(001)-oriented monoclinic CeIr3B surface in Cm, #8 / r²SCAN (remark: on the Ir side of (001), next to Ir) / r2SCAN E_act for surface dissociation of N2 (gas-phase initial state) 2.37 eV / dissociation barrier of adsorbed N2 (r2SCAN) 3.12 eV / r²SCAN transition state energy for dissociative chemisorption of N2 2.370 eV
(001)-oriented tetragonal Os5ZnSi4 surface in P4/mmm, #123 / r²SCAN (remark: on the Os side of (001), with the saddle 0.15 eV below the gas) / r2SCAN E_act for surface dissociation of N2 (gas-phase initial state) 0.00 eV